1. MgScTaO₅ in Amm2, N_O (site 2 of 6), substitution level 1/30: SevenNet-l3i5+D3(BJ) (machine-learned potential) substitution energy 4.18 eV
2. ZrMoN₂ in P6̄m2, F_N (next to 3 Mo and 2 Zr), substitution level 1/16: r²SCAN substitution energy -2.68 eV
3. Sn2S3, Sb substituting for S (2-fold site) in a sheet, 1 in 18: PBEsol substitution energy 1.41 eV
4. cadmium silicon phosphide in I4̄2d, Cu_Si, substitution level 1/10: LDA (remark: doubtful: it includes the strain energy of another functional's geometry) substitution energy 2.32 eV
5. SrBi₂O₆ in P3̄1m, Ru_Bi, substitution level 1/6: vdW-DF-cx substitution energy -1.09 eV
6. Mg₂WRh₃ in P4/mmm, Au_Rh (next to 8 Mg and 4 Rh), substitution level 1/12: PET-OMAD-S (machine-learned potential) substitution energy -0.62 eV
7. Hf₂Ge in I4/mcm, Al_Ge, substitution level 1/8: PET-OMAD-S (machine-learned potential) substitution energy 1.25 eV
8. Ca₂Au₄Zn₃Ga in C222, Ag_Au (site 3 of 3), substitution level 1/12: MACE-MPA-0 (machine-learned potential) substitution energy 0.84 eV
9. YPdGe2 in C2/m, Ni substituting for Pd, 1 in 8: HSE06 (remark: doubtful: the cells may differ in a second way, such as a distortion that only some of them made, so their differences needn't come from the stated change) substitution energy 0.42 eV
10. Sr2AuAg3Al4 in C222, Sn substituting for Al (site 2 of 3), 1 in 12: SevenNet-0 (machine-learned potential) substitution energy -0.14 eV
11. M-europium orthotantalate, F_O (3-fold site), substitution level 1/16: r²SCAN substitution energy -2.00 eV
12. CaYO₂Cl in C2/m, I_Cl, substitution level 1/6: HSE06 substitution energy 1.19 eV
13. Mo5RuAgAl in Pmm2, Cd substituting for Al, 1 in 4: PBEsol substitution energy 2.03 eV
14. NaCrSe2 in R3m, Cl substituting for Se (site 2 of 2), 1 in 14: PBEsol substitution energy -0.12 eV
15. Zr₂TiVC₄ in R3m, W_V, substitution level 1/4: PBEsol substitution energy 0.30 eV
16. Pt₆Cu₅ in P1, Mn_Cu (site 4 of 5), substitution level 1/15: PBEsol substitution energy -0.41 eV
17. ordered BiSbS₁.₅Se₁.₅, Sn_Sb (6-fold site) in a sheet, substitution level 1/12: MACE-MPA-0 (machine-learned potential) substitution energy -0.27 eV
18. ramsdellite TiO2 in Pnma, Mn substituting for Ti, 1 in 16: PBEsol substitution energy 4.25 eV
19. La₂Ir₄CuP₃ in P4̄m2, Sb_P (5-fold site), substitution level 1/9: HSE06 (remark: doubtful: it includes the strain energy of another functional's geometry) substitution energy 1.07 eV
20. Y₂Pd₆P₃ in P31m, S_P, substitution level 1/9: PBEsol substitution energy 0.58 eV
21. ordered Mg₀.₁₂₅Zn₀.₈₇₅O in R3m, Sn_Zn (site 4 of 7), substitution level 1/21: r2SCAN+rVV10 substitution energy 1.89 eV
22. RhAgF₆ in R3̄, Au_Ag, substitution level 1/4: PBEsol substitution energy 1.33 eV
23. wolframite-type gallium tantalate, Zr_Ga, substitution level 1/4: MACE-MPA-0 (machine-learned potential) substitution energy -4.10 eV
24. BaYMn₄P₄ in P4/mmm, Se_P (4-fold site), substitution level 1/16: PBEsol substitution energy 0.30 eV